DFT results

| Compound | Symmetry | Method | ρ × λ (worst axis) [×10⁻¹⁶ Ω m²] | Degree of spin polarization of the current [%] |
|---|---|---|---|---|
| Co4Ni | Immm | r2SCAN | 7.35 | 55 |